Calculated properties

Calculations on trigonal SnCdPbS3 (No. 156) with PET-OMat-S (machine-learned potential) yield a compression modulus of 57 GPa.

With r²SCAN, we obtain for tetragonal Ag3Zr2 (No. 129) a compression modulus of 119 GPa.

With r²SCAN, we obtain for orthorhombic InHf3N (No. 63) a compression modulus of 149 GPa.

Calculations on tetragonal Rb2GeCl5Br (No. 107) with PBEsol yield a compression modulus of 13 GPa.